DFT results

crystal	space group	functional	result
Ti$_2$C	Pnma	DFT-r2SCAN	imaginary part of the interband dielectric function at 3 eV 14; imaginary part of the interband dielectric function at 5 eV 8.2
ScIr3B	Pm-3m	DFT-r2SCAN	imaginary part of the interband dielectric function at 0.5 eV 18; imaginary part of the interband dielectric function at 0.75 eV 14; imaginary part of the interband dielectric function at 1 eV 13; imaginary part of the interband dielectric function at 1.25 eV 14; imaginary part of the interband dielectric function at 1.5 eV 27; imaginary part of the interband dielectric function at 2 eV 12
SrNi$_2$P$_4$	Fddd	DFT-r2SCAN	imaginary part of the interband dielectric function at 0.5 eV 37; imaginary part of the interband dielectric function at 0.75 eV 23; imaginary part of the interband dielectric function at 1 eV 19; imaginary part of the interband dielectric function at 1.25 eV 14; imaginary part of the interband dielectric function at 1.5 eV 12; imaginary part of the interband dielectric function at 2 eV 12
BaPtGa$_4$	Pmma	DFT-r2SCAN	imaginary part of the interband dielectric function at 3 eV 16; imaginary part of the interband dielectric function at 5 eV 6.7
BaSrAl$_2$	Amm2	DFT-r2SCAN	imaginary part of the interband dielectric function at 3 eV 8.1; imaginary part of the interband dielectric function at 5 eV 3.8
Sc$_6$Mg$_2$O	Fm$\bar{3}$m	DFT-r2SCAN	imaginary part of the interband dielectric function at 3 eV 9.1; imaginary part of the interband dielectric function at 5 eV 4.9
Sc$_2$AsP	P6$_3$/mmc	DFT-r2SCAN	imaginary part of the interband dielectric function at 0.5 eV 4.9; imaginary part of the interband dielectric function at 0.75 eV 3.3; imaginary part of the interband dielectric function at 1 eV 13; imaginary part of the interband dielectric function at 1.25 eV 12; imaginary part of the interband dielectric function at 1.5 eV 12; imaginary part of the interband dielectric function at 2 eV 12
HfTiRu$_2$	P4/mmm	DFT-r2SCAN	imaginary part of the interband dielectric function at 0.5 eV 15; imaginary part of the interband dielectric function at 0.75 eV 24; imaginary part of the interband dielectric function at 1 eV 21; imaginary part of the interband dielectric function at 1.25 eV 19; imaginary part of the interband dielectric function at 1.5 eV 20; imaginary part of the interband dielectric function at 2 eV 32
CaCoP	C2/m	DFT-r2SCAN	imaginary part of the interband dielectric function at 0.5 eV 15; imaginary part of the interband dielectric function at 0.75 eV 31; imaginary part of the interband dielectric function at 1 eV 30; imaginary part of the interband dielectric function at 1.25 eV 21; imaginary part of the interband dielectric function at 1.5 eV 18; imaginary part of the interband dielectric function at 2 eV 12
Ta$_3$Si$_2$	P4/mbm	DFT-r2SCAN	imaginary part of the interband dielectric function at 3 eV 14; imaginary part of the interband dielectric function at 5 eV 12
Ca$_2$PtGe	P2$_1$/m	DFT-r2SCAN	imaginary part of the interband dielectric function at 3 eV 7.5; imaginary part of the interband dielectric function at 5 eV 5.6
La3Ni4	Cmcm	DFT-r2SCAN	imaginary part of the interband dielectric function at 3 eV 16; imaginary part of the interband dielectric function at 5 eV 6.9
Y$_4$Ru$_3$Ag	P4/mmm	DFT-r2SCAN	imaginary part of the interband dielectric function at 3 eV 9.3; imaginary part of the interband dielectric function at 5 eV 9.0
La$_2$Ir$_4$CuSn$_3$	P$\bar{4}$m2	DFT-r2SCAN	imaginary part of the interband dielectric function at 3 eV 12; imaginary part of the interband dielectric function at 5 eV 8.1
Ba$_2$Ag$_3$AuGa$_4$	P$\bar{4}$m2	DFT-r2SCAN	imaginary part of the interband dielectric function at 0.5 eV 81; imaginary part of the interband dielectric function at 0.75 eV 42; imaginary part of the interband dielectric function at 1 eV 33; imaginary part of the interband dielectric function at 1.25 eV 31; imaginary part of the interband dielectric function at 1.5 eV 27; imaginary part of the interband dielectric function at 2 eV 13
LaYRu$_2$Si$_2$	P4mm	DFT-r2SCAN	imaginary part of the interband dielectric function at 0.5 eV 47; imaginary part of the interband dielectric function at 0.75 eV 25; imaginary part of the interband dielectric function at 1 eV 21; imaginary part of the interband dielectric function at 1.25 eV 21; imaginary part of the interband dielectric function at 1.5 eV 16; imaginary part of the interband dielectric function at 2 eV 16